Calculated properties

r2SCAN+rVV10 run on K2Pb2O3 in I213 finished: unit-cell volume (Z = 4) = 582.1 Å³
OFR2 run on Li2P2Zr in P-3m1, no. 164 finished: unit cell volume = 83.75 Å³, number of atoms in the cell = 5
PET-OMat-S+D3(BJ) (machine-learned potential) run on LaO8TaTi2 in I-4m2, no. 119 finished: conventional cell volume (24 atoms) = 316.7 Å³
r2SCAN+D3(BJ) run on C6F8O4 in P-1, no. 2 finished: unit cell volume (Z = 1) = 214.2 Å³
PET-MAD-S 1.6 (machine-learned potential) run on Mo2P4TaW in Pmm2, no. 25 finished: volume of the unit cell = 236.2 Å³, number of atoms in the cell = 16, volume per atom = 14.76 Å³
GGA-PBEsol run on Hf2O9Sr3Zr in P4/mmm, no. 123 finished: unit cell volume (Z = 1) = 208.0 Å³
r²SCAN run on Bi2Er6Mn in P-62m, no. 189 finished: volume of the conventional unit cell (Z = 1) = 249.8 Å³
EAM (force field) run on Zr4PtAu in P4/mmm (remark: doubtful: it relaxed to a cell whose proportions differ from the given one's by over 8%) finished: unit cell volume (Z = 1) = 129.8 Å³
r²SCAN run on YRuIr in Imma finished: volume of the conventional unit cell = 212.8 Å³, number of formula units Z = 4
GGA-PBE run on PtTi in Cmcm, no. 63 finished: cell volume V = 128.7 Å³, number of atoms in the cell = 8
HSE run on CaOTeZn in P63mc, no. 186 finished: unit-cell volume = 173.0 Å³, number of formula units Z = 2
PBE+D3(BJ) run on GeN2Zn in P-6m2, no. 187 finished: cell volume V (4 atoms) = 51.66 Å³
SevenNet-l3i5 (machine-learned potential) run on CoHf3 in Cmcm, no. 63 finished: conventional cell volume (16 atoms) = 307.7 Å³
rev-vdW-DF2 run on Br3Ir in C2/m, no. 12 finished: volume of the conventional unit cell (Z = 4) = 428.9 Å³, volume per atom = 26.80 Å³
r2SCAN+SOC run on SSiY2 in P4/mmm, no. 123 finished: volume of the unit cell (Z = 1) = 92.65 Å³
r²SCAN run on TaC in Cmcm finished: cell volume V = 98.25 Å³, number of formula units Z = 4
r²SCAN run on As2B2O7Rb2 in R-3m, no. 166 finished: unit-cell volume (hexagonal axes) = 541.3 Å³, number of atoms in the cell = 39, volume per atom = 13.88 Å³
GGA-PBEsol run on rhodochrosite (CMnO3) in R-3c, no. 167 finished: cell volume (hexagonal axes, Z = 6) = 300.3 Å³
r²SCAN run on AgAlCd2Se4 in Pmn21, no. 31 finished: unit cell volume = 427.7 Å³, number of formula units Z = 2
PBE+D3(BJ) run on S3Se5V2W2 in Pm, no. 6 finished: unit cell volume = 222.0 Å³, number of formula units Z = 1
HISS run on MoNb2Si2 in P4/mbm, no. 127 finished: unit cell volume (10 atoms) = 149.9 Å³
r2SCAN+rVV10 run on F8Mg3Na2 in C2/m, no. 12 finished: volume of the unit cell = 317.7 Å³, number of formula units Z = 2
EAM (force field) run on CoFe2 in Fmmm, no. 69 finished: unit cell volume (12 atoms) = 137.7 Å³
r²SCAN run on CHfN3NbTaTi in Pmmm, no. 47 finished: unit cell volume (8 atoms) = 86.48 Å³